Formula  Space group  measured  Theory  Result
RbZr2P3O12  P213  RbZr2P3O12 (rhombohedral, NaZr2(PO4)3 type, R-3c): linear thermal expansion coefficient -0.36 10⁻⁶/K (293 to 1273 K, average linear coefficient)  a learned potential, quasi-harmonic to first order, on a structure that the potential relaxed and DFT didn't  mean linear thermal expansivity at 300 K calculated with a machine-learned force field (MLFF) 0.4 ×10⁻⁶ K⁻¹; average linear CTE (300–1000 K, MLIP) 1.5 ×10⁻⁶ K⁻¹; average Grüneisen parameter at 300 K from a machine-learning potential 0.07; constant-volume temperature derivative of pressure at 300 K from a machine-learned force field 0.13 MPa/K; a-axis CTE at 300 K (MLIP) 0.4 ×10⁻⁶ K⁻¹; linear thermal expansion coefficient along the b axis at 300 K from a machine-learned potential 0.4 ×10⁻⁶ K⁻¹
Na3NdBi2  P-3m1  -  PET-OMat, quasi-harmonic to first order (on a structure that the potential relaxed and DFT didn't)  mean linear thermal expansivity at 300 K calculated with a machine-learned force field (MLFF) 34.5 ×10⁻⁶ K⁻¹; average Grüneisen parameter at 300 K from a machine-learning potential 2.11; a-axis CTE at 300 K (MLIP) 28.8 ×10⁻⁶ K⁻¹; linear thermal expansion coefficient along the b axis at 300 K from a machine-learned potential 28.8 ×10⁻⁶ K⁻¹; thermal expansion coefficient along the c axis at 300 K from a machine-learned potential 45.7 ×10⁻⁶ K⁻¹
La2Ru3Si5  Ibam  -  a learned potential, quasi-harmonic to first order, on a structure that the potential relaxed and DFT didn't  mean linear thermal expansivity at 300 K calculated with a machine-learned force field (MLFF) 8.2 ×10⁻⁶ K⁻¹; average linear CTE (300–1000 K, MLIP) 8.9 ×10⁻⁶ K⁻¹; average Grüneisen parameter at 300 K from a machine-learning potential 1.75; constant-volume temperature derivative of pressure at 300 K from a machine-learned force field 3.78 MPa/K; a-axis CTE at 300 K (MLIP) 7.9 ×10⁻⁶ K⁻¹; linear thermal expansion coefficient along the b axis at 300 K from a machine-learned potential 3.5 ×10⁻⁶ K⁻¹
LiCo2CrO4  Cmmm  -  a learned potential, quasi-harmonic to first order, on a structure that the potential relaxed and DFT didn't  mean linear thermal expansivity at 300 K calculated with a machine-learned force field (MLFF) 11.1 ×10⁻⁶ K⁻¹; average linear CTE (300–1000 K, MLIP) 12.9 ×10⁻⁶ K⁻¹; average Grüneisen parameter at 300 K from a machine-learning potential 1.54; constant-volume temperature derivative of pressure at 300 K from a machine-learned force field 5.44 MPa/K; a-axis CTE at 300 K (MLIP) 9.8 ×10⁻⁶ K⁻¹; linear thermal expansion coefficient along the b axis at 300 K from a machine-learned potential 13.5 ×10⁻⁶ K⁻¹
NbPt3  Pmmn  -  PET-OMAD, quasi-harmonic to first order (on a structure that the potential relaxed and DFT didn't)  mean linear thermal expansivity at 300 K calculated with a machine-learned force field (MLFF) 10.6 ×10⁻⁶ K⁻¹; average linear CTE (300–1000 K, MLIP) 10.9 ×10⁻⁶ K⁻¹; a-axis CTE at 300 K (MLIP) 7.7 ×10⁻⁶ K⁻¹; linear thermal expansion coefficient along the b axis at 300 K from a machine-learned potential 12.4 ×10⁻⁶ K⁻¹; thermal expansion coefficient along the c axis at 300 K from a machine-learned potential 11.8 ×10⁻⁶ K⁻¹
LiHo2In  Fm-3m  -  PET-OMat, quasi-harmonic to first order (on a structure that the potential relaxed and DFT didn't)  mean linear thermal expansivity at 300 K calculated with a machine-learned force field (MLFF) 12.4 ×10⁻⁶ K⁻¹; average linear CTE (300–1000 K, MLIP) 12.8 ×10⁻⁶ K⁻¹; average Grüneisen parameter at 300 K from a machine-learning potential 1.12; a-axis CTE at 300 K (MLIP) 12.4 ×10⁻⁶ K⁻¹; linear thermal expansion coefficient along the b axis at 300 K from a machine-learned potential 12.4 ×10⁻⁶ K⁻¹; thermal expansion coefficient along the c axis at 300 K from a machine-learned potential 12.4 ×10⁻⁶ K⁻¹
CsLa2CuSe4  Cmcm  -  a learned potential, quasi-harmonic to first order, on a structure that the potential relaxed and DFT didn't  mean linear thermal expansivity at 300 K calculated with a machine-learned force field (MLFF) 14.1 ×10⁻⁶ K⁻¹; average linear CTE (300–1000 K, MLIP) 14.4 ×10⁻⁶ K⁻¹; average Grüneisen parameter at 300 K from a machine-learning potential 1.43; constant-volume temperature derivative of pressure at 300 K from a machine-learned force field 1.93 MPa/K; a-axis CTE at 300 K (MLIP) 14.7 ×10⁻⁶ K⁻¹; linear thermal expansion coefficient along the b axis at 300 K from a machine-learned potential 10.2 ×10⁻⁶ K⁻¹
skutterudite LaOs4P12  -  -  a learned potential, quasi-harmonic to first order, on a structure that the potential relaxed and DFT didn't  mean linear thermal expansivity at 300 K calculated with a machine-learned force field (MLFF) 5.6 ×10⁻⁶ K⁻¹; average linear CTE (300–1000 K, MLIP) 6.4 ×10⁻⁶ K⁻¹; average Grüneisen parameter at 300 K from a machine-learning potential 1.41; constant-volume temperature derivative of pressure at 300 K from a machine-learned force field 3.17 MPa/K; a-axis CTE at 300 K (MLIP) 5.6 ×10⁻⁶ K⁻¹; linear thermal expansion coefficient along the b axis at 300 K from a machine-learned potential 5.6 ×10⁻⁶ K⁻¹
LaMgAl2  Cmcm  -  a learned potential, quasi-harmonic to first order, on a structure that the potential relaxed and DFT didn't  mean linear thermal expansivity at 300 K calculated with a machine-learned force field (MLFF) 11.4 ×10⁻⁶ K⁻¹; average linear CTE (300–1000 K, MLIP) 12.1 ×10⁻⁶ K⁻¹; average Grüneisen parameter at 300 K from a machine-learning potential 1.28; constant-volume temperature derivative of pressure at 300 K from a machine-learned force field 2.01 MPa/K; a-axis CTE at 300 K (MLIP) 13.1 ×10⁻⁶ K⁻¹; linear thermal expansion coefficient along the b axis at 300 K from a machine-learned potential 10.1 ×10⁻⁶ K⁻¹
TcRuAl2  Fm-3m  -  PET-OMAD, quasi-harmonic to first order (on a structure that the potential relaxed and DFT didn't)  mean linear thermal expansivity at 300 K calculated with a machine-learned force field (MLFF) 9.6 ×10⁻⁶ K⁻¹; average linear CTE (300–1000 K, MLIP) 10.2 ×10⁻⁶ K⁻¹; average Grüneisen parameter at 300 K from a machine-learning potential 2.08; a-axis CTE at 300 K (MLIP) 9.6 ×10⁻⁶ K⁻¹; linear thermal expansion coefficient along the b axis at 300 K from a machine-learned potential 9.6 ×10⁻⁶ K⁻¹; thermal expansion coefficient along the c axis at 300 K from a machine-learned potential 9.6 ×10⁻⁶ K⁻¹
CaAuHg  P-62m  -  PET-OMAD, quasi-harmonic to first order, on a structure that the potential relaxed and DFT didn't  mean linear thermal expansivity at 300 K calculated with a machine-learned force field (MLFF) 21.2 ×10⁻⁶ K⁻¹; a-axis CTE at 300 K (MLIP) 16.6 ×10⁻⁶ K⁻¹; linear thermal expansion coefficient along the b axis at 300 K from a machine-learned potential 16.6 ×10⁻⁶ K⁻¹; thermal expansion coefficient along the c axis at 300 K from a machine-learned potential 30.3 ×10⁻⁶ K⁻¹
CaPdTl  P-62m  -  PET-OMAD, quasi-harmonic to first order, on a structure that the potential relaxed and DFT didn't  mean linear thermal expansivity at 300 K calculated with a machine-learned force field (MLFF) 14.4 ×10⁻⁶ K⁻¹; a-axis CTE at 300 K (MLIP) 20.8 ×10⁻⁶ K⁻¹; linear thermal expansion coefficient along the b axis at 300 K from a machine-learned potential 20.8 ×10⁻⁶ K⁻¹; thermal expansion coefficient along the c axis at 300 K from a machine-learned potential 1.5 ×10⁻⁶ K⁻¹
YSn  P63/mmc  -  a learned potential, quasi-harmonic to first order, on a structure that the potential relaxed and DFT didn't  mean linear thermal expansivity at 300 K calculated with a machine-learned force field (MLFF) 10.9 ×10⁻⁶ K⁻¹; average Grüneisen parameter at 300 K from a machine-learning potential 1.55; constant-volume temperature derivative of pressure at 300 K from a machine-learned force field 2.10 MPa/K; a-axis CTE at 300 K (MLIP) 6.9 ×10⁻⁶ K⁻¹; linear thermal expansion coefficient along the b axis at 300 K from a machine-learned potential 6.9 ×10⁻⁶ K⁻¹; thermal expansion coefficient along the c axis at 300 K from a machine-learned potential 19.0 ×10⁻⁶ K⁻¹
LiPd3H4  Pm-3m  -  PET-OMAD, quasi-harmonic to first order, on a structure that the potential relaxed and DFT didn't  mean linear thermal expansivity at 300 K calculated with a machine-learned force field (MLFF) 13.8 ×10⁻⁶ K⁻¹; average linear CTE (300–1000 K, MLIP) 17.3 ×10⁻⁶ K⁻¹; average Grüneisen parameter at 300 K from a machine-learning potential 1.90; constant-volume temperature derivative of pressure at 300 K from a machine-learned force field 6.49 MPa/K; a-axis CTE at 300 K (MLIP) 13.8 ×10⁻⁶ K⁻¹; linear thermal expansion coefficient along the b axis at 300 K from a machine-learned potential 13.8 ×10⁻⁶ K⁻¹
LiPd2Si2  I4/mmm  -  PET-OMAD, quasi-harmonic to first order (on a structure that the potential relaxed and DFT didn't)  mean linear thermal expansivity at 300 K calculated with a machine-learned force field (MLFF) 14.6 ×10⁻⁶ K⁻¹; a-axis CTE at 300 K (MLIP) 57.4 ×10⁻⁶ K⁻¹; linear thermal expansion coefficient along the b axis at 300 K from a machine-learned potential 57.4 ×10⁻⁶ K⁻¹; thermal expansion coefficient along the c axis at 300 K from a machine-learned potential -71.1 ×10⁻⁶ K⁻¹
HfTiRe2  Fm-3m  -  PET-OMAD, quasi-harmonic to first order (on a structure that the potential relaxed and DFT didn't)  mean linear thermal expansivity at 300 K calculated with a machine-learned force field (MLFF) 6.7 ×10⁻⁶ K⁻¹; average linear CTE (300–1000 K, MLIP) 7.0 ×10⁻⁶ K⁻¹; average Grüneisen parameter at 300 K from a machine-learning potential 1.70; a-axis CTE at 300 K (MLIP) 6.7 ×10⁻⁶ K⁻¹; linear thermal expansion coefficient along the b axis at 300 K from a machine-learned potential 6.7 ×10⁻⁶ K⁻¹; thermal expansion coefficient along the c axis at 300 K from a machine-learned potential 6.7 ×10⁻⁶ K⁻¹
CaY2Te4  C2/m  -  a learned potential, quasi-harmonic to first order, on a structure that the potential relaxed and DFT didn't  mean linear thermal expansivity at 300 K calculated with a machine-learned force field (MLFF) 12.5 ×10⁻⁶ K⁻¹; average linear CTE (300–1000 K, MLIP) 12.8 ×10⁻⁶ K⁻¹; average Grüneisen parameter at 300 K from a machine-learning potential 0.95; constant-volume temperature derivative of pressure at 300 K from a machine-learned force field 1.12 MPa/K
HoCoPd6  Fm-3m  -  a learned potential, quasi-harmonic to first order, on a structure that the potential relaxed and DFT didn't  mean linear thermal expansivity at 300 K calculated with a machine-learned force field (MLFF) 12.6 ×10⁻⁶ K⁻¹; average linear CTE (300–1000 K, MLIP) 12.9 ×10⁻⁶ K⁻¹; average Grüneisen parameter at 300 K from a machine-learning potential 2.29; constant-volume temperature derivative of pressure at 300 K from a machine-learned force field 5.93 MPa/K; a-axis CTE at 300 K (MLIP) 12.6 ×10⁻⁶ K⁻¹; linear thermal expansion coefficient along the b axis at 300 K from a machine-learned potential 12.6 ×10⁻⁶ K⁻¹
ScNbGaC  P63mc  -  PET-OMAD, quasi-harmonic to first order (on a structure that the potential relaxed and DFT didn't)  mean linear thermal expansivity at 300 K calculated with a machine-learned force field (MLFF) 8.6 ×10⁻⁶ K⁻¹; average linear CTE (300–1000 K, MLIP) 9.6 ×10⁻⁶ K⁻¹; average Grüneisen parameter at 300 K from a machine-learning potential 1.37; a-axis CTE at 300 K (MLIP) 12.1 ×10⁻⁶ K⁻¹; linear thermal expansion coefficient along the b axis at 300 K from a machine-learned potential 12.1 ×10⁻⁶ K⁻¹; thermal expansion coefficient along the c axis at 300 K from a machine-learned potential 1.7 ×10⁻⁶ K⁻¹
NiGa5  I4/mcm  -  a learned potential, quasi-harmonic to first order, on a structure that the potential relaxed and DFT didn't  mean linear thermal expansivity at 300 K calculated with a machine-learned force field (MLFF) 18.0 ×10⁻⁶ K⁻¹; average Grüneisen parameter at 300 K from a machine-learning potential 1.78; constant-volume temperature derivative of pressure at 300 K from a machine-learned force field 4.44 MPa/K; a-axis CTE at 300 K (MLIP) 20.6 ×10⁻⁶ K⁻¹; linear thermal expansion coefficient along the b axis at 300 K from a machine-learned potential 20.6 ×10⁻⁶ K⁻¹; thermal expansion coefficient along the c axis at 300 K from a machine-learned potential 12.7 ×10⁻⁶ K⁻¹
MgNi4O5  I4/m  -  PET-OMat, quasi-harmonic to first order (on a structure that the potential relaxed and DFT didn't)  mean linear thermal expansivity at 300 K calculated with a machine-learned force field (MLFF) 10.1 ×10⁻⁶ K⁻¹; average linear CTE (300–1000 K, MLIP) 11.7 ×10⁻⁶ K⁻¹; a-axis CTE at 300 K (MLIP) 9.7 ×10⁻⁶ K⁻¹; linear thermal expansion coefficient along the b axis at 300 K from a machine-learned potential 9.7 ×10⁻⁶ K⁻¹; thermal expansion coefficient along the c axis at 300 K from a machine-learned potential 10.9 ×10⁻⁶ K⁻¹
Ir3Zn2Ge  P-3m1  -  a learned potential, quasi-harmonic to first order, on a structure that the potential relaxed and DFT didn't  mean linear thermal expansivity at 300 K calculated with a machine-learned force field (MLFF) 9.6 ×10⁻⁶ K⁻¹; average linear CTE (300–1000 K, MLIP) 9.9 ×10⁻⁶ K⁻¹; average Grüneisen parameter at 300 K from a machine-learning potential 2.33; constant-volume temperature derivative of pressure at 300 K from a machine-learned force field 6.73 MPa/K; a-axis CTE at 300 K (MLIP) 9.6 ×10⁻⁶ K⁻¹; linear thermal expansion coefficient along the b axis at 300 K from a machine-learned potential 9.6 ×10⁻⁶ K⁻¹
Pd2Cu3Hg4In  P4/mmm  -  a learned potential, quasi-harmonic to first order, on a structure that the potential relaxed and DFT didn't  mean linear thermal expansivity at 300 K calculated with a machine-learned force field (MLFF) 21.1 ×10⁻⁶ K⁻¹; average Grüneisen parameter at 300 K from a machine-learning potential 3.01; constant-volume temperature derivative of pressure at 300 K from a machine-learned force field 7.50 MPa/K; a-axis CTE at 300 K (MLIP) 21.6 ×10⁻⁶ K⁻¹; linear thermal expansion coefficient along the b axis at 300 K from a machine-learned potential 21.6 ×10⁻⁶ K⁻¹; thermal expansion coefficient along the c axis at 300 K from a machine-learned potential 20.1 ×10⁻⁶ K⁻¹
CaPbLaF7  Imm2  -  PET-MAD, quasi-harmonic to first order (on a structure that the potential relaxed and DFT didn't)  mean linear thermal expansivity at 300 K calculated with a machine-learned force field (MLFF) 26.9 ×10⁻⁶ K⁻¹; average Grüneisen parameter at 300 K from a machine-learning potential 2.74; a-axis CTE at 300 K (MLIP) 28.7 ×10⁻⁶ K⁻¹; linear thermal expansion coefficient along the b axis at 300 K from a machine-learned potential 19.2 ×10⁻⁶ K⁻¹; thermal expansion coefficient along the c axis at 300 K from a machine-learned potential 32.9 ×10⁻⁶ K⁻¹